Calculated properties

crystal & space group & theory & remark & result \\
\hline
Fm-3m NaBr(100) on Pm-3m KMnF3(100) & - & r2SCAN+rVV10 & - & work of separation W_sep 0.671 J/m2; shortest nearest-neighbour distance across the interface 2.50 Å; interfacial dipole 1.22 eV \\
crystalline NbTaN2 on amorphous ZrO2 & - & r2SCAN with HSE06 band edges & a learned potential made the glass; doubtful & hole Schottky barrier 3.229 eV \\
Ca₄Pd₂Ag₃ & P-3m1 & DFT-r2SCAN & metallic, and in good metals electrons carry most of the heat & K/μ 2.62; P-wave velocity VP 3.61 km s⁻¹; S-wave velocity VS 1.81 km s⁻¹; Debye sound velocity vD 2.03 km s⁻¹; Debye temp. 213 K; minimum lattice thermal conductivity κ_min 0.50 W/m-K \\
Ni₂RhPt & I4/mmm & r2SCAN + SOC & - & anisotropy constant K 5.74 MJ/m³; magnetocrystalline anisotropy energy 0.61 meV per magnetic atom; μ₀H_a 21 T; hardness parameter κ 3.85; theoretical maximum energy product 97 kJ/m³; spin magnetization μ₀M 0.70 T \\